Simulation summary

Nb₄Fe₅Sb₄ (niobium iron antimonide) in P-43m
functional: r²SCAN
unit cell volume (Z = 1): 215.4 Å³
volume per atom: 16.57 Å³